Calculated properties

formula, symmetry, theory, volume of the unit cell [Å³], number of formula units Z
Ho2(BF4)3F3, #5, HSE06 hybrid DFT, 572.4, 2